DFT results

Formula, Symmetry, Case, Method, Remark, Result
Pd₅YSe, "P4/mmm, no. 123", +3% strain applied along the [001] axis, LDA, -, reflectance at 589 nm 54.98 %; RI at 589 nm 3.205; k at 589 nm 3.285; RI at 193 nm 1.351; k at 193 nm 1.731
Ba₂P₆O₁₇, "P2₁, no. 4", -, HSE06, -, calculated direct gap E_g^dir 7.44 eV; calculated band gap in the presence of spin-orbit coupling 7.44 eV
Ba₃V₂O₈(0001) [R3̄m]/AlF₃(101̄1) [R3̄c] stack, -, -, r2SCAN+rVV10, -, work of separation 0.18 J/m²; minimum interfacial distance 2.85 Å; interface dipole Δ -0.29 eV
SnGa₃In₁₂, "Pmmm, no. 47", -, r2SCAN, -, "plasma energy ħω_p 8.80 eV; v_F,rms 13.4 ×10⁵ m/s; ρλ 8.98 ×10⁻¹⁶ Ω m²; lowest plasma frequency ω_p 8.70 eV; highest plasma frequency ω_p in any direction 8.96 eV; figure of merit ρλ along the optimal transport axis 8.74 ×10⁻¹⁶ Ω m²"
Ba3Au3Zn8, Immm, -, r2SCAN, -, "plasma energy ħω_p 3.63 eV; v_F,rms 5.29 ×10⁵ m/s; ρλ 22.2 ×10⁻¹⁶ Ω m²; lowest plasma frequency ω_p 2.46 eV; highest plasma frequency ω_p in any direction 4.38 eV; figure of merit ρλ along the optimal transport axis 16.7 ×10⁻¹⁶ Ω m²"
Y₄Ba₃O₉, "R32, no. 155", n-type conduction, r2SCAN + SOC, -, Seebeck coefficient at 600 K and a carrier concentration of 1e+18 cm⁻³ -704 μV K⁻¹; Seebeck coefficient at 600 K and a carrier concentration of 1e+19 cm⁻³ -506 μV K⁻¹; Seebeck coefficient at 600 K and a carrier concentration of 1e+20 cm⁻³ -314 μV K⁻¹; Seebeck coefficient at 600 K and a carrier concentration of 1e+21 cm⁻³ -142 μV K⁻¹
K8H3Br4Cl, R-3m, -, HSE06, -, calculated band gap in the presence of spin-orbit coupling 4.88 eV
ReTa₅, "P4/mmm, no. 123", -, PBEsol, -, incompressibility 234 GPa
Ti₂₂N₂₉, "C2/m, no. 12", -, r2SCAN, -, modulus of rigidity (G) 144 GPa; Young's modulus E 359 GPa
"P4/mmm TiAlN2(110) [rock salt (100)] on F-43m InAs(110), fit 2", -, -, r2SCAN+rVV10 with HSE06 band edges, this method failed a lab check: a barrier's change between two metals on one substrate, n-SBH -0.303 eV; p-SBH 0.593 eV
Pt₄Pd₃V, "C2/m, no. 12", -, r2SCAN, -, "number of 3d electrons per vanadium atom in filled states 3.7; vanadium 3d band centre (filled states only, Fermi level at zero) -2.40 eV; number of 4d electrons per palladium atom in filled states 9.2; palladium 4d band centre (filled states only, Fermi level at zero) -3.03 eV; number of 5d electrons per platinum atom in filled states 8.9; platinum 5d band centre (filled states only, Fermi level at zero) -3.49 eV"
SnTl₈O₆, "R3̄, no. 148", -, r2SCAN+rVV10, -, energy above the convex hull 56 meV atom⁻¹; E_coh per atom 3.52 eV/atom; volumetric mass density 10 g/cm3; spin-orbit-corrected formation energy per atom -0.827 eV/atom